{"formula": "tetragonal Cd2SnSiAs4", "sg": "I-4", "case": "hole carriers", "xc": "r2SCAN + spin-orbit coupling", "remark": "The undoped crystal's own electrons and holes change the coefficient by 10 μV/K or more up to 10¹⁸ per cm³ at 600 K and up to 10¹⁹ at 900 K, and the second set's often at heavier doping and lower temperature too. Those values hang on the gap, and on giving electrons and holes the same relaxation time. r2SCAN usually makes a gap too narrow. HSE06 gives these bands a gap of 0.89 eV", "maximum power factor divided by relaxation time at room temperature [×10¹⁰ W/(m K² s)]": 9.8, "maximum power factor divided by relaxation time at 600 K [×10¹⁰ W/(m K² s)]": 33, "maximum power factor divided by relaxation time at 900 K [×10¹⁰ W/(m K² s)]": 56}
{"formula": "monoclinic Ag2HgSnTe2S2", "sg": "C2", "case": "point defect F_S, growth conditions most conducive to defect formation", "xc": "r2SCAN+rVV10 with HSE06 band edges", "remark": "further charges may be stable", "formation energy ΔEf with the Fermi level at the center of the bandgap [eV]": 0.96}
{"formula": "orthorhombic LaZn4Ga2", "sg": "Cmmm", "xc": "r²SCAN", "remark": "metallic, and in good metals electrons carry most of the heat", "bulk modulus divided by modulus of rigidity": 1.88, "longitudinal speed of sound [km s⁻¹]": 4.40, "shear sound velocity [km s⁻¹]": 2.45, "mean sound speed [km s⁻¹]": 2.73, "Debye temperature [K]": 310, "minimum lattice thermal conductivity κ_min [W/(m K)]": 0.75}
{"formula": "cubic ordered LaAs0.5Sb0.5", "sg": "Fd-3m", "xc": "OFR2", "remark": "doubtful: it includes the strain energy of another functional's geometry", "ΔHf [eV per atom]": -1.6}
{"formula": "tetragonal BaIr4In2Ge4", "sg": "I-42m", "xc": "r²SCAN", "ΔHf [eV per atom]": -0.5}
{"formula": "scheelite LuLF", "case": "600 K", "xc": "r²SCAN", "intragrain lattice thermal conductivity along a for a grain size of 100 nm [W/(m K)]": 2.1, "κL along b in a single 100 nm grain [W/(m K)]": 2.1, "grain-interior phonon thermal conductivity parallel to c at 100 nm grain size [W/(m K)]": 2.5}
{"formula": "C8H6Br4", "sg": "P-1", "xc": "r2SCAN+rVV10", "elastic stiffness constant C44 [GPa]": 6.1, "elastic stiffness constant C55 [GPa]": 5.9, "elastic stiffness constant C66 [GPa]": 2.7, "elastic stiffness constant C14 [GPa]": 0.1, "elastic stiffness constant C15 [GPa]": -1.2, "elastic stiffness constant C16 [GPa]": 0.0}
{"formula": "triclinic CrV5(PO4)6", "sg": "P1", "xc": "r2SCAN+U shifted to the HSE06 gap", "calculated absorption onset energy minus bandgap [eV]": 0.00, "direct-transition absorption onset at α = 10 × 10⁴ cm⁻¹ [eV]": 1.93, "theoretical maximum power conversion efficiency of a 0.5 μm thick solar cell from direct absorption [%]": 10.5}
{"formula": "orthorhombic AlSiCN", "sg": "Pca2_1", "xc": "HSE", "total magnetic moment per atom [μB per atom]": 0.0}
{"formula": "monoclinic KCaCuCl4", "sg": "P2_1/m", "xc": "r2SCAN + spin-orbit coupling", "valence-band spin splitting [meV]": 0.00, "k-linear spin-splitting coefficient of the valence band [eV Å]": 0.00, "spin splitting of the conduction band [meV]": 0.00, "k-linear conduction-band spin-splitting coefficient [eV Å]": 0.00}
{"formula": "orthorhombic MoAl2", "sg": "Cmcm", "xc": "HISS", "electronic DOS in a window of about ±0.2 eV centered on the Fermi energy [states/eV per atom]": 0.155}
{"formula": "orthorhombic Al3Ga2PAs4", "sg": "Imm2", "xc": "PET-OMat-S (machine-learned potential)", "lowest optical-branch frequency at the BZ center (negative for an imaginary mode) [cm⁻¹]": 65.37}
{"formula": "tetragonal Th4Ge3Se", "sg": "I4/mmm", "xc": "r2SCAN+rVV10", "average volume per atom [Å3/atom]": 28}
{"formula": "monoclinic InTe2Se", "sg": "P2_1/m", "xc": "r2SCAN+rVV10", "remark": "without LO-TO splitting", "ω_max(Γ) [cm⁻¹]": 207}
{"formula": "orthorhombic KZnFeF6", "sg": "Imma", "xc": "HSE", "calculated lowest direct bandgap [eV]": 4.47}
{"formula": "tetragonal Ag2AuGeTe4", "sg": "I-42m", "xc": "r2SCAN+rVV10", "calculated energy band gap [eV]": 0.0}
{"formula": "ZrAgIn", "sg": "P-6m2", "xc": "r²SCAN", "intraband plasma frequency [eV]": 2.41, "RMS Fermi velocity [×10⁵ m/s]": 4.13, "electrical resistivity times electron MFP [×10⁻¹⁶ Ω m²]": 36.1, "smallest principal plasma frequency [eV]": 1.94, "maximum Drude plasma frequency [eV]": 3.15, "resistivity–mean free path product along the best axis [×10⁻¹⁶ Ω m²]": 21.6}
{"formula": "monoclinic C8H8N2Se", "sg": "P2_1/c", "xc": "r2SCAN+rVV10", "dNN(H–N) [angstrom]": 1.03, "dNN(C–H) [angstrom]": 1.08, "dNN(C–N) [angstrom]": 1.36, "dNN(C–Se) [angstrom]": 1.84}
{"formula": "Na5OI2Br", "sg": "Immm", "xc": "r2SCAN+rVV10", "dNN(Na–O) [angstrom]": 2.25, "dNN(Na–I) [angstrom]": 3.12, "dNN(Na–Br) [angstrom]": 3.34}
{"formula": "orthorhombic Sr2InN", "sg": "Cmcm", "xc": "r2SCAN+rVV10", "absorptive part of the interband relative permittivity at 0.5 eV": 52, "absorptive part of the interband relative permittivity at 0.75 eV": 17, "absorptive part of the interband relative permittivity at 1 eV": 7.7, "absorptive part of the interband relative permittivity at 1.25 eV": 6.5, "absorptive part of the interband relative permittivity at 1.5 eV": 6.3, "absorptive part of the interband relative permittivity at 2 eV": 10}
{"formula": "MgZn3Al4O10", "sg": "Pmc21", "case": "no spin", "xc": "r²SCAN", "density [g/cc]": 4.73, "cohesive energy [eV per atom]": 5.42}
{"formula": "rhombohedral MgCaO2", "sg": "R-3m", "case": "-2.4% (0001) biaxial strain", "xc": "LDA", "strain energy [meV atom⁻¹]": 13.29, "mean in-plane normal stress in the tension-positive convention [GPa]": -8.069}
{"formula": "hexagonal lutetium scandium oxide", "sg": "P6_3/mmc", "xc": "r²SCAN", "lutetium electric field gradient (Vzz) [×10²¹ V/m²]": 28.1, "ηQ(Lu)": 0.00, "abs(CQ) for Lu [MHz]": 2373, "maximum lutetium nuclear quadrupole resonance (NQR) frequency [MHz]": 508, "scandium electric field gradient (Vzz) [×10²¹ V/m²]": -4.61, "ηQ(Sc)": 0.00}
{"formula": "monoclinic ScHf5N6", "sg": "C2/m", "case": "dilute-limit As incorporation", "xc": "r²SCAN", "solution energy of As on the N site [eV]": 1.73, "solution energy of As on the N site at saturation [eV]": 3.80, "volume change per As atom substituting for N [Å^3]": 15.6}